Crystal, Symmetry, Theory, Result
Y2Au3GaAl4, P-4m2, DFT-r2SCAN, energy above the convex hull 3 meV per atom; atomisation energy per atom 4.31 eV per atom; density of states at the Fermi level 0.34 per eV per atom; bare Sommerfeld coefficient 7.9 mJ/(mol K²); crystallographic density D_x 8.15 g cm⁻³; formation energy per atom including spin-orbit coupling -0.771 eV per atom
Y2Pt7Al12, "P-6, #174", DFT-r2SCAN, energy above the convex hull 22 meV per atom; atomisation energy per atom 5.41 eV per atom; density of states at the Fermi level 0.19 per eV per atom; bare Sommerfeld coefficient 9.5 mJ/(mol K²); crystallographic density D_x 8.84 g cm⁻³; formation energy per atom including spin-orbit coupling -1.056 eV per atom
Cu2MnGaTe4, "I-42m, #121", r2SCAN+rVV10, energy above the convex hull 29 meV per atom; atomisation energy per atom 3.39 eV per atom; density of states at the Fermi level 0.35 per eV per atom; bare Sommerfeld coefficient 6.56 mJ/(mol K²); crystallographic density D_x 5.84 g cm⁻³; formation energy per atom including spin-orbit coupling -0.291 eV per atom
Ca3ScRh8, R3m, DFT-r2SCAN, energy above the convex hull 22 meV per atom; atomisation energy per atom 4.99 eV per atom; density of states at the Fermi level 0.92 per eV per atom; bare Sommerfeld coefficient 26.0 mJ/(mol K²); crystallographic density D_x 7.95 g cm⁻³